compound	symmetry	case	functional	remark	result
MoCs3Br7	Cm, #8	-	r2SCAN+U+rVV10 shifted to the HSE06 gap	-	refractive index at 54° from [001] at a wavelength of 589 nm 1.67; principal refractive index at 589 nm (35° from a) 1.77; RI at 589 nm (along b) 1.78
SnCu2S3	Imm2, #44	(001) biaxial strain, ε = +1%	HISS	doubtful	calculated VBM–CBM gap 1.12 eV